{"compound": "cubic Sr2FeNbO6", "space_group": "#225", "method": "PBEsol", "remark": "not the ground state; doubtful: two programs disagree under PBEsol", "cell volume (40 atoms) [Å³]": 489.2}
{"compound": "monoclinic AgBiI4", "space_group": "#10", "method": "HSE06", "cell volume (6 atoms) [Å³]": 256.5}
{"compound": "cubic Laves phase LuAl2", "space_group": "#227", "method": "BEEF-vdW", "cell volume [Å³]": 463.4, "number of atoms in the cell": 24}
{"compound": "tetragonal Nb5Si3", "space_group": "#140", "method": "r²SCAN+D3(BJ)-ATM", "cell volume [Å³]": 510.5, "number of formula units Z": 4}
{"compound": "hexagonal Lu5In3", "space_group": "#193", "method": "PBEsol", "cell volume (Z = 2) [Å³]": 415.5}
{"compound": "tetragonal YRuIn5", "space_group": "#123", "method": "r2SCAN", "cell volume [Å³]": 160.1, "number of atoms in the cell": 7}
{"compound": "trigonal Ni2Al2Si", "space_group": "#164", "method": "LDA", "cell volume [Å³]": 62.75, "number of atoms in the cell": 5}
{"compound": "Ag4MnAuO5", "space_group": "Cmcm", "method": "PBE+U", "cell volume [Å³]": 653.0, "number of atoms in the cell": 44}
{"compound": "L10 IrV", "space_group": "P4/mmm", "method": "PW91", "cell volume [Å³]": 27.85, "number of atoms in the cell": 2, "volume per atom [Å³]": 13.93}
{"compound": "orthorhombic BiPt3O6", "space_group": "#65", "method": "r2SCAN", "cell volume [Å³]": 253.8, "number of atoms in the cell": 20, "volume per atom [Å³]": 12.69}
{"compound": "rhombohedral InGa4N3As2", "space_group": "#160", "method": "MACE-MPA-0 (machine-learned potential)", "cell volume (hexagonal axes, Z = 3) [Å³]": 508.7}
{"compound": "tetragonal Y2MgCu2", "space_group": "#127", "method": "r2SCAN", "cell volume (Z = 2) [Å³]": 215.8}
{"compound": "rhombohedral BaSrICl3", "space_group": "#160", "method": "optB88-vdW", "cell volume (hexagonal axes) [Å³]": 631.1, "number of formula units Z": 3}
{"compound": "Rb3SbO4", "space_group": "I-42m", "method": "r²SCAN+rVV10", "cell volume [Å³]": 386.7, "number of formula units Z": 2}
{"compound": "Nb3Fe8Pt", "space_group": "R3m", "method": "r2SCAN", "cell volume (hexagonal axes) [Å³]": 480.2, "number of atoms in the cell": 36}
{"compound": "In2AlGaN3Sb", "space_group": "Pm", "method": "r²SCAN+SOC", "cell volume [Å³]": 135.0, "number of atoms in the cell": 8, "volume per atom [Å³]": 16.88}
{"compound": "ZnGeN2", "space_group": "R-3m", "method": "PET-OMat-S (machine-learned potential)", "cell volume (hexagonal axes, 12 atoms) [Å³]": 118.2}
{"compound": "orthorhombic SrNb2O5", "space_group": "#65", "method": "PBEsol", "cell volume [Å³]": 195.8, "number of formula units Z": 2}
{"compound": "orthorhombic ErFeO3", "space_group": "#62", "method": "r²SCAN0", "cell volume (20 atoms) [Å³]": 217.4, "volume per atom [Å³]": 10.87}
{"compound": "orthorhombic La2MnIrN4", "space_group": "#62", "method": "r2SCAN", "cell volume [Å³]": 460.8, "number of atoms in the cell": 32, "volume per atom [Å³]": 14.40}
{"compound": "trigonal Ba2Sr5I12", "space_group": "#164", "method": "r2SCAN", "cell volume [Å³]": 964.1, "number of atoms in the cell": 19}
{"compound": "orthorhombic LiNiRhO4", "space_group": "#74", "method": "r²SCAN+U", "cell volume [Å³]": 289.0, "number of formula units Z": 4, "volume per atom [Å³]": 10.32}
{"compound": "K2OsCl4F2", "space_group": "I4/mmm", "method": "r²SCAN+rVV10", "cell volume (18 atoms) [Å³]": 404.3}
{"compound": "orthorhombic ZrFeH", "space_group": "#51", "method": "rVV10", "cell volume (Z = 2) [Å³]": 70.64, "volume per atom [Å³]": 11.77}